Computed values

Sc₂Hf₃N₄ in C2/m, #12, (0 1 0) surface plane
functional: RPBE
non-dissociative CO adsorption energy with the RPBE functional: -3.12 eV